Calculated properties

r²SCAN+rVV10 run on triclinic Bi2AgCl8 (P-1) finished: E_form = -1.0 eV per atom
HSE06 + SOC run on orthorhombic Zr2La2O7 (Cmc21), electrons as charge carriers finished: thermopower at 600 K for a doping level of 1e+18 cm⁻³ = -625 μV/K, thermopower at 600 K for a doping level of 1e+19 cm⁻³ = -426 μV/K, thermopower at 600 K for a doping level of 1e+20 cm⁻³ = -231 μV/K, thermopower at 600 K for a doping level of 1e+21 cm⁻³ = -52 μV/K